Simulation summary

[r²SCAN + SOC] CdGaAsS (R3m), electrons: thermopower S with 1e+18 carriers/cm³ at 900 K = -325 uV/K, thermopower S with 1e+19 carriers/cm³ at 900 K = -152 uV/K
[HSE06 + SOC] CaAgAsO₄ (Cmcm), holes in the valence band: thermopower S with 1e+18 carriers/cm³ at 900 K = 804 uV/K, thermopower S with 1e+19 carriers/cm³ at 900 K = 606 uV/K, thermopower S with 1e+20 carriers/cm³ at 900 K = 408 uV/K, thermopower S with 1e+21 carriers/cm³ at 900 K = 211 uV/K